Computed values

Within DFT (r2SCAN), cubic TlCs₂AsF₆ (Fm3̄m) is found to have an E_hull of 74 meV atom⁻¹, a cohesive energy of the solid of 3.61 eV per atom, a crystal density of 5.25 g/cc and a DFT+SOC formation energy of -2.436 eV per atom. Ti on Al's site in CuAlBr4 (P-42c) was studied in r2SCAN+rVV10 with HSE06 band edges, where its emission bandwidth at 300 K for electron capture by a center of charge +1 equals 0.26 eV. Within PET-OMat-S (machine-learned potential), δ-TaNO is found to have a total energy with respect to the P21/c structure of 60.26 meV atom⁻¹. Within r2SCAN+U+rVV10, monoclinic CoKRbBr₄ (P2₁/m) is found to have a minimum Co–Br interatomic distance of 2.41 Å, a minimum K–Br interatomic distance of 3.27 Å and a minimum Rb–Br interatomic distance of 3.40 Å. The Mössbauer hyperfine parameters of 197Au in cubic AuCuRhMg (F4̄3m) was studied in DFT (r2SCAN), where its Au quadrupole splitting equals 0.00 mm/s. Within DFT (r2SCAN), orthorhombic CoMgSc (Cmcm) is found to have a ħω_p (intraband, unscreened) of 4.17 eV, a minimum unscreened plasma energy over polarizations of 3.58 eV, a lowest plasmon energy of 12.45 eV, a −ε′/ε″ (633 nm) of 0.28, a percentage of solar radiation absorbed by an opaque slab of 39 % and a daylight transmittance of a 10 nm film of 24 %. Sc4FeSb (C2/c) was studied in DFT (r2SCAN), where its local magnetic moment on Fe equals -2.01 Bohr magnetons. Within DFT (r2SCAN), tetragonal Ru₂NiZrB (P4/mmm) is found to have a magnetization of 0.16 T and a degree of spin polarisation at the Fermi energy of -68 %. rhombohedral YbNaS₂ (R3̄m) was studied in DFT (r2SCAN), where its unsigned quadrupole coupling constant (QCC) of S equals 2.91 MHz and its position of the highest-frequency peak in the sulfur NQR spectrum equals 1.46 MHz. Within DFT (r2SCAN), orthorhombic Cd₃S₂Se (Immm) (0.5 GPa) (remark: without LO-TO splitting) is found to have an ω_max(Γ) of 245 1/cm. Within r2SCAN+rVV10 with HSE06 band edges, K3Au3Sb2 (R-3m) is found to have a depth of the n-type pinning level below E_C of -0.34 eV. rhombohedral Au₁₅Sr₂Sb₂ (R3̄m) was studied in DFT (r2SCAN), where its Im ε_inter at ħω = 0.5 eV equals 101, its Im ε_inter at ħω = 0.75 eV equals 59, its Im ε_inter at ħω = 1 eV equals 46, its Im ε_inter at ħω = 1.25 eV equals 31, its Im ε_inter at ħω = 1.5 eV equals 24 and its Im ε_inter at ħω = 2 eV equals 15. A neutral Ga vacancy in luzonite-type InGa3P4 (P-43m) (Ga-rich) was studied in DFT (r2SCAN), where its defect formation energy without geometry optimisation equals 4.89 eV. Within PET-OMat-S (machine-learned potential), the (101̄0) surface of rhombohedral AlInAg₂Sc₄ (R3̄m) (t_film = 4.2 Å) is found to have a γ_surf of 1.21 J m-2. Within SG4, Pd2P (Fm-3m) is found to have a Debye temperature from elastic constants of 296.6 K. A hydrogen interstitial (Hᵢ) in monoclinic lead titanium oxide (PbTiO₃) (C2/c) was studied in hybrid DFT (HSE06), where its transition level (+1/-1) above E_v equals 3.13 eV and its transition level (+1/-1) below E_c equals 0.72 eV. Within r2SCAN shifted to the HSE06 gap, orthorhombic GaCu₂DySr₂O₇ (Ima2) is found to have a refractive index n_a at 589 nm of 1.94, a RI at 589 nm (along b) of 2.37 and a RI at 589 nm (along c) of 2.35. BaPd6Sb4 (P-6m2) was studied in DFT (r2SCAN), where its Sb 5p electron count per atom (filled states) equals 3.5 and its E_F-referenced center of mass of the occupied Sb 5p partial DOS equals -3.77 eV. orthorhombic Ge₂S₃Te (Pmn2₁) (at the lattice parameters of Sn₂S₃Te) was studied in rVV10, where its lowest ω_opt(Γ) (< 0 if imaginary) equals -81.96 1/cm. Within DFT (r2SCAN), La2NiP2 (P63/mmc) is found to have a ħω_p of 1.86 eV, a √⟨v_F²⟩ of 3.33 ×10⁵ m/s, a ρλ of 49.2 ×10⁻¹⁶ Ω m², a ħω_p,min of 1.33 eV, a largest principal plasma frequency of 2.08 eV and a ρλ product along the best axis of 39.8 ×10⁻¹⁶ Ω m². Within r2SCAN+U, triclinic W₂Cr₃Mn₃O₁₆ (P1) is found to have a magnetic moment per atom of 0.79 μ_B/atom. Within DFT (r2SCAN), LiPt2H6 (Fm-3m) is found to have a ΔE_f of -0.23 eV per atom. Within r2SCAN with HSE06 band edges, nitrogen incorporated on the oxygen sublattice (N_O) in orthorhombic scandium(III) molybdate (Wyckoff position 8d at (0.03, 0.32, 0.42)) is found to have a ZPL energy for electron capture by the 0 charge state of 2.74 eV, a relaxation energy E_rel (electron capture, initial charge 0) of 1.07 eV, a mean phonon energy E_ph for capture of an electron by the 0 charge state of 79 meV, a lower bound on the Huang–Rhys factor S for electron capture in charge state 0 of 13.4, a classical nonradiative multiphonon (NMP) barrier for electron capture in charge state 0 of 0.66 eV and a luminescence band maximum for radiative capture of an electron by the defect with charge 0 of 1.68 eV. The (111) surface of alpha-PbO2-type manganese difluoride was studied in r2SCAN+U, where its surface ionization energy equals 6.31 eV. rhombohedral SnZrCd₂O₆ (R3) was studied in DFT (r2SCAN), where its minimum Sn–O interatomic distance equals 2.05 Å, its minimum Zr–O interatomic distance equals 2.07 Å and its minimum Cd–O interatomic distance equals 2.22 Å. Within hybrid DFT (HSE06), monoclinic Ba₆N₃Br₂Cl (C2/m) is found to have a calculated VBM–CBM gap of 1.90 eV. Within hybrid DFT (HSE06), tetragonal PdPm₂RaO₅ (P4/mbm) (remark: 4f levels left out) is found to have a calculated minimum direct energy gap of 4.06 eV, a calculated band-gap energy (incl. SOC) of 3.94 eV and a calculated smallest direct gap including spin–orbit coupling (SOC) of 4.04 eV. Within r2SCAN+D3(BJ), a two-dimensional (2D) nanosheet of rhombohedral Sn₃TeSe₈ (R3̄m) (2 monolayers) is found to have a cleavage energy E_cl of 0.30 J m-2. monoclinic Mg₄SrO₅ (C2/m) ((001)-plane biaxial strain: +4.5%) was studied in mBJ, where its calculated lowest direct band-gap energy E_dir equals 5.431 eV. tetragonal TlLi₂PSe₄ (I4̄2m) was studied in r2SCAN+rVV10, where its ΔE_f equals -0.73 eV per atom. Within DFT (r2SCAN), tetragonal ZnSr₂SeO₆ (I4/m) is found to have a ΔE_f of -2.00 eV per atom. tetragonal IrW (P4/mmm) was studied in DFT (PBEsol), where its density of states within about 0.2 eV of the Fermi energy equals 0.434 states/eV per atom, its Fermi velocity averaged over the Fermi surface equals 7.989 10⁵ m/s, its unscreened plasma energy averaged over polarisation directions equals 7.383 eV, its ħω_p,ab equals 7.648 eV, its unscreened plasma frequency along c equals 6.821 eV and its product of resistivity and electron mean free path, averaged over directions equals 7.973 10⁻¹⁶ Ω m².